First-principles data

## Mg2Sb2Sr in P-3m1, #164, Li dopant on a Sr site
DD-RSH-CAM results
(0/-) charge transition level above the VBM: 0.04 eV
(0/-) charge transition level below the CBM: 1.58 eV